compound; space group; system; measured; method; remark; result
Cs2CaMgF6; Fm-3m; -; -; r2SCAN; -; calculated band gap 8.35 eV
bismuthinite (Bi2S3); Pnma; on the r2SCAN+rVV10 structure; band gap = 1.3 eV (orthorhombic); DD-RSH-CAM with spin-orbit coupling; -; calculated band gap 1.49 eV
MgFe2SbO6; P1; -; -; r2SCAN+U; -; electron effective mass 9.10 electron masses
BaHfAu₂Ga₂; P6̄m2; -; -; r2SCAN; -; formation energy -0.67 eV per atom
lithium metatantalate; Pnma; V(O) defect, 4c lattice site at (0.39, 0.25, 0.69) in reduced coordinates; -; DD-RSH-CAM; further charges may be stable; "transition level above valence band (+2/+1) 4.79 eV; transition level below conduction band (+2/+1) 0.64 eV; transition level above valence band (+1/0) 5.00 eV; transition level below conduction band (+1/0) 0.43 eV"